Computed values

When Sc$_2$TiN$_3$ [No. 71] (using the Sc$_2$ZrN$_3$ cell parameters) is calculated with HSE, the computed energy gap is 0.00 eV.
We ran HSE on ordered In$_{0.5}$Al$_{0.5}$BP$_2$ [No. 156] (-4.5% isotropic strain within the (0001) plane) and found that its computed energy gap is 0.00 eV.
We ran r²SCAN on K$_4$TcO$_4$ [No. 12] and found that its computed energy gap is 0.52 eV.
When MnFe$_4$Pt$_3$Pd$_4$ [No. 47] (+3% shear deformation between [100] and [010]) is calculated with HSE (remark: not the ground state), the computed energy gap is 0.00 eV.
When RbMgScSe3 [P21/m] is calculated with r2SCAN+rVV10, the computed energy gap is 2.15 eV.
We ran HSE on Cs4Pb3Cl10 [I4/mmm] and found that its computed energy gap is 2.96 eV.
When BiTi$_8$O$_7$ [No. 65] is calculated with HSE, the computed energy gap is 0.00 eV.
We ran HSE on SrMg$_5$Bi$_4$ [No. 164] (remark: without spin-orbit coupling) and found that its computed energy gap is 0.59 eV.
When Y$_2$FeS$_5$ [No. 2] is calculated with HSE06+D3, the computed energy gap is 0.51 eV.
When Ti4PN2S [P-6m2] is calculated with r²SCAN, the computed energy gap is 0.00 eV.
We ran HSE on GeSi5 [I-4m2] (-2% uniaxial strain along [110]) and found that its computed energy gap is 0.85 eV.
We ran G0W0 with spin-orbit coupling on NbO(AsO4) [P4/n] and found that its computed energy gap is 5.48 eV.